Calculated properties

Calculations on orthorhombic SrPbCuO$_2$F$_2$ (space group Cmcm) with DFT (PBEsol) yield a volume of the conventional unit cell of 406.5 Å³ and a number of formula units Z of 4.
Calculations on tetragonal TaGeSi (space group I4mm) with PET-MAD-S 1.6 (machine-learned potential) yield a volume of the conventional unit cell of 90.75 Å³ and a number of atoms in the cell of 6.
With DFT (r2SCAN), we obtain for FeSe2 (space group Pa-3) a volume of the conventional unit cell (12 atoms) of 192.1 Å³.
With DFT (r2SCAN), we obtain for hexagonal Sc$_3$Mg$_2$Pd$_3$ (space group P6$_3$/mcm) a volume of the conventional unit cell of 300.2 Å³, a number of formula units Z of 2 and a volume per atom of 18.76 Å³.
With DFT (r2SCAN), we obtain for tetragonal TaRuRhAl (space group P4mm) a volume of the conventional unit cell (4 atoms) of 58.22 Å³ and a volume per atom of 14.55 Å³.
With DFT (PBEsol), we obtain for rhombohedral MgMn$_2$GeO$_6$ (space group R3) a volume of the conventional unit cell (hexagonal axes) of 293.2 Å³ and a number of atoms in the cell of 30.
Calculations on orthorhombic Nb$_4$Zn$_3$In$_6$Si$_3$ (space group Pmm2) with DFT (PBEsol) yield a volume of the conventional unit cell of 278.0 Å³ and a number of atoms in the cell of 16.
Calculations on ZrPt8 (space group C2/m) with DFT (r2SCAN) yield a volume of the conventional unit cell of 283.8 Å³ and a number of atoms in the cell of 18.
With DFT (PBEsol), we obtain for tetragonal La$_3$Si$_2$C$_2$ (space group I4/mmm) a volume of the conventional unit cell of 289.8 Å³, a number of atoms in the cell of 14 and a volume per atom of 20.70 Å³.
With DFT (r2SCAN), we obtain for monoclinic ThPt$_2$Sn$_2$ (space group P2$_1$/m) a volume of the conventional unit cell of 223.5 Å³ and a number of atoms in the cell of 10.
With PET-MAD-S 1.6 (machine-learned potential), we obtain for LuInV2O8 (space group I-4m2) a volume of the conventional unit cell (Z = 2) of 299.2 Å³ and a volume per atom of 12.47 Å³.
Calculations on trigonal Ca$_3$TiAl$_2$O$_9$ (space group P-3m1) with DFT (PBEsol) yield a volume of the conventional unit cell (Z = 1) of 159.1 Å³ and a volume per atom of 10.61 Å³.
Calculations on TiO2 (space group P6222) with DFT (PBEsol) yield a volume of the conventional unit cell (9 atoms) of 176.9 Å³.
Calculations on cubic LiHfAl$_2$ (space group Fm-3m) with DFT (PBEsol) yield a volume of the conventional unit cell of 274.6 Å³, a number of atoms in the cell of 16 and a volume per atom of 17.16 Å³.
With PET-OMat-S (machine-learned potential), we obtain for orthorhombic SrPtAl$_2$Si (space group Fmm2) a volume of the conventional unit cell (Z = 4) of 397.9 Å³.
With DFT (PBEsol), we obtain for Ba2ZnMoO6 (space group Fm-3m) a volume of the conventional unit cell (40 atoms) of 524.6 Å³.
Calculations on monoclinic NaOH·H$_2$O (space group Cc) with PBE0 yield a volume of the conventional unit cell of 241.2 Å³ and a number of atoms in the cell of 24.
Calculations on orthorhombic Ba$_2$PdO$_4$ (space group Cmmm) with DFT-LDA yield a volume of the conventional unit cell of 257.8 Å³ and a number of atoms in the cell of 14.
Calculations on YInGeSiO7 (space group P1) with DFT (PBE) yield a volume of the conventional unit cell of 147.0 Å³, a number of formula units Z of 1 and a volume per atom of 13.36 Å³.
With rev-vdW-DF2, we obtain for hexagonal Mg$_3$BN$_3$ (space group P6$_3$/mmc) a volume of the conventional unit cell of 178.8 Å³, a number of atoms in the cell of 14 and a volume per atom of 12.77 Å³.
Calculations on monoclinic InNbS$_4$ (space group P2/c) with MACE-MPA-0+D3(BJ) (machine-learned potential) yield a volume of the conventional unit cell of 247.5 Å³ and a number of formula units Z of 2.
With DFT (r2SCAN), we obtain for SrCoAs (space group P213) a volume of the conventional unit cell of 278.6 Å³ and a number of formula units Z of 4.
Calculations on tetragonal WZnAl$_2$ (space group I-4m2) with LDA+SOC yield a volume of the conventional unit cell of 112.2 Å³ and a number of formula units Z of 2.
Calculations on trigonal CaCdO$_2$ (space group P3$_1$21) with DFT (r2SCAN) yield a volume of the conventional unit cell of 194.4 Å³ and a number of formula units Z of 3.